r²SCAN run on monoclinic Sr8Mn2FeN8(110) (space group C2/m, #12), top layer Sr, then N finished: tensile surface stress averaged over directions = 0.1 N/m
r2SCAN+U run on Ni(VO)2(PO4)2 (space group P21/c), (010) surface, ending in half a plane of O over V finished: tensile surface stress averaged over directions = -0.3 N/m
r2SCAN+rVV10 run on trigonal BaMg2Bi2(0001) (space group P-3m1, #164), top layer Mg, then Bi finished: tensile surface stress averaged over directions = 0.3 N/m
r2SCAN+U run on ScVO3 (space group Pnma), (001) surface, ending in O over 2 O and Sc finished: tensile surface stress averaged over directions = 4.6 N/m
r²SCAN run on orthorhombic Pd3Be(021) (space group Cmcm, #63), top layer Pd, then Be finished: tensile surface stress averaged over directions = 2.6 N/m
r²SCAN run on monoclinic Ca5AgO6(10-1) (space group C2/m, #12), top layer O, then Ca5AgO4 finished: tensile surface stress averaged over directions = 1.9 N/m
r²SCAN run on cubic Ti6PdSb(110) (space group Pm-3, #200), top layer a half layer of PdSb, then 2 Ti finished: tensile surface stress averaged over directions = 1.8 N/m
r2SCAN+rVV10 run on Cd2Zn2Te3Se (space group C2), (101) surface, ending in Cd2Zn2Te3Se over Cd2Zn2Te3Se finished: tensile surface stress averaged over directions = 0.3 N/m
r2SCAN+rVV10 run on orthorhombic CsAuTe(011) (space group Pmma, #51), top layer Te, then Cs finished: tensile surface stress averaged over directions = 0.1 N/m
r²SCAN run on rhombohedral Ta4Nb3(0001) (space group R-3m, #166), top layer Nb, then Ta, Ta, Nb and Ta finished: tensile surface stress averaged over directions = 1.5 N/m
r²SCAN run on monoclinic Ca3Ir2C(111) (space group C2/c, #15), top layer Ca, then Ca and Ca finished: tensile surface stress averaged over directions = 2.2 N/m
r²SCAN run on tetragonal Mg7Zr(103) (space group I4/mmm, #139), top layer a half layer of Mg, then Mg and Mg finished: tensile surface stress averaged over directions = 0.4 N/m
r²SCAN run on B11 TiAg (space group P4/nmm), (100) surface, ending in TiAg over TiAg finished: tensile surface stress averaged over directions = 1.9 N/m
r²SCAN run on cubic Cr3GaC(110) (space group Pm-3m, #221), top layer a half layer of Cr, then CrGaC finished: tensile surface stress averaged over directions = 0.1 N/m
r²SCAN run on tetragonal YCr2Si2(103) (space group I4/mmm, #139), top layer Cr, then Si finished: tensile surface stress averaged over directions = 0.6 N/m
r²SCAN run on Zr3Ge (space group P42/n), (110) surface, ending in 2 Zr over ZrGe finished: tensile surface stress averaged over directions = 0.9 N/m
r²SCAN run on BaTaS3 (space group P63/mmc), (10-10) surface, ending in BaS over 2 S finished: tensile surface stress averaged over directions = -0.1 N/m
r²SCAN run on orthorhombic Mn4GaAl3(112) (space group Pmmm, #47), top layer Mn4GaAl3, then Mn4GaAl3 finished: tensile surface stress averaged over directions = 0.6 N/m
r²SCAN run on orthorhombic SrSi6(110) (space group Cmcm, #63), top layer 2 Si, then Sr finished: tensile surface stress averaged over directions = -0.8 N/m
r²SCAN run on orthorhombic BaAg2In5(103) (space group Immm, #71), top layer Ag, then 2 In finished: tensile surface stress averaged over directions = 1.0 N/m
r²SCAN run on A15 V3Pd (space group Pm-3n), (100) surface, ending in half a plane of V over V2Pd finished: tensile surface stress averaged over directions = 1.5 N/m
r²SCAN run on Sr2Au3InGe4 (space group P-4m2), (001) surface, ending in half a plane of AuIn over Ge finished: tensile surface stress averaged over directions = -0.3 N/m
r2SCAN+U run on tetragonal GdMoO4(110) (space group I4_1/amd, #141), top layer a half layer of O, then a half layer of GdMo, a half layer of O and 2 O finished: tensile surface stress averaged over directions = 1.8 N/m
r²SCAN run on Ni2FeO4 (space group Fd-3m), (100) surface, ending in half a plane of Fe over Ni2O4 finished: tensile surface stress averaged over directions = 0.5 N/m